First-principles data

zinc indium gallium oxide ZnInGaO4 [R3m], Be at the Zn position (BeZn) by HSE (remark: further charges may be stable) => transition level above valence band (+3/+2) 0.35 eV, transition level below conduction band (+3/+2) 2.68 eV, transition level above valence band (+2/0) 0.48 eV, transition level below conduction band (+2/0) 2.55 eV
Ag4P2S7 [C2/c], Li at the Ag position (LiAg), Wyck. 8f, x/a = 0.24, y/b = 0.21, z/c = 0.66 by r2SCAN with HSE06 band edges => transition level above valence band (0/-2) 2.19 eV, transition level below conduction band (0/-2) 0.71 eV
CdAl4Sb4S [R3m], N at the S position (NS) by HSE => transition level above valence band (0/-1) 0.05 eV, transition level below conduction band (0/-1) 1.29 eV
Ga2GeO5 [Cmcm], Mg at the Ga position (MgGa) by DD-RSH-CAM (remark: further charges may be stable) => transition level above valence band (0/-1) 2.13 eV, transition level below conduction band (0/-1) 3.98 eV